Simulation summary

## Ta3Nb2 (space group I4/mmm)
r2SCAN meta-GGA results
B0: 192 GPa

## Ta4NbRu (space group P4/mmm)
r2SCAN meta-GGA results
Vzz at the Nb nucleus: 1.92 ×10²¹ V/m²
EFG asymmetry parameter η at the Nb site: 0.00
absolute value of the nuclear quadrupole coupling constant of niobium: 14.8 MHz
highest nuclear quadrupole resonance frequency of niobium: 2.47 MHz
Vzz at the Ru nucleus: -7.72 ×10²¹ V/m²
EFG asymmetry parameter η at the Ru site: 0.00

## Ga2RuBr8 (space group C2/m)
r²SCAN+rVV10 shifted to the HSE06 gap results
n∞: 2.03
high-frequency relative permittivity: 4.12
n at 589 nm: 2.11
static electronic birefringence: 0.202
optical anisotropy Δn (589 nm): 0.251
Abbe value: 17

## V2Cu3Zn (space group P4/mmm)
GGA-PBEsol results
frequency of the lowest Γ-point optical mode (negative values denote imaginary frequencies): 101.3 cm^-1
phonon contribution to the basal-plane electrical resistivity at 300 K: 16.01 μΩ·cm
c-axis resistivity due to electron-phonon scattering at 300 K: 37.93 μΩ·cm
total EPC strength λ: 0.592
electron mean free path λ (300 K): 4.314 nm

## GdVO4 (space group I41/amd), neutral V vacancy
r²SCAN+U results
change in net magnetic moment per vacancy: 1 μ_B

## Rb2Ag2ZrSe4 (space group C222)
HSE06 hybrid DFT results
computed Eg^dir: 2.87 eV
computed fundamental gap including spin–orbit effects: 2.55 eV

## Sc3In2Te6 (space group C2/m)
r²SCAN+rVV10 results
worst-axis ρ0λ: 61.3 ×10⁻¹⁶ Ω m²

## Cu3MnSe2S2 (space group Cmm2)
r2SCAN meta-GGA results
mean vibrational frequency: 184 cm^-1
Debye temperature from the mean lattice vibrational frequency: 353 K
largest gap in the phonon spectrum: 50 cm^-1
zero-point vibrational energy: 34.2 meV per atom
specific isochoric heat capacity cv at T = 298 K: 0.394 J/g·K